| crystal | space group | case | method | result |
|---|---|---|---|---|
| CaMnRhP2 | I-4m2 | - | PBEsol+DMFT | largest persistent d-electron local moment in the paramagnet 0.454 μB; largest instantaneous d-shell moment m_inst 1.971 μB; quasiparticle mass enhancement 1/Z 1.371 |
| RbMnTe2 | I-4m2 | - | PBEsol+DMFT | largest persistent d-electron local moment in the paramagnet 3.779 μB; largest instantaneous d-shell moment m_inst 3.919 μB |
| CaCoSb2 | P4/nmm | at 4 GPa | PBEsol+DMFT | largest persistent d-electron local moment in the paramagnet 0.379 μB; largest instantaneous d-shell moment m_inst 1.387 μB; quasiparticle mass enhancement 1/Z 1.590 |
| MnFeB2 | Amm2 | +3% (001) biaxial strain | PBEsol+DMFT | largest persistent d-electron local moment in the paramagnet 1.714 μB; largest instantaneous d-shell moment m_inst 2.481 μB |